Calculated properties

Formula	Space group	Method	Other spins edge below the valence band top [eV]	Other spins edge above the conduction band bottom [eV]
PbHgNpCl$_6$	P$\bar{3}$1c	r2SCAN+rVV10	0.05	0.54
C2H12F6N2O6P2U2	P-1	r2SCAN+rVV10	2.87	0.95
Pb$_2$Cu$_3$O$_2$(NO$_3$)$_2$(SeO$_3$)$_2$	Cmc2$_1$	r2SCAN+U+rVV10	0.28	1.41
Fe$_5$O$_4$F$_8$	Cmmm	r2SCAN+U	0.06	1.30
double perovskite Sr$_2$GdNbO$_6$	-	r²SCAN	0.22	0.15
MgNi$_2$Fe$_3$Sb(PO$_4$)$_6$	P1	r2SCAN+U	0.02	0.04
Na3Ca2EuBiSb2	Amm2	r2SCAN+rVV10	0.65	0.25
Eu$_2$PdH$_4$	Pnma	r²SCAN	1.23	0.55
Sr$_6$PuO$_8$	Fm$\bar{3}$m	r2SCAN+U	1.47	1.07
C$_{16}$H$_{28}$CuN$_4$O$_{14}$	P$\bar{1}$	r2SCAN+rVV10	0.22	0.96
NaYbF4	P1	r²SCAN	0.98	5.86
CaGdAl$_3$O$_7$	P2$_1$	r²SCAN	0.06	0.02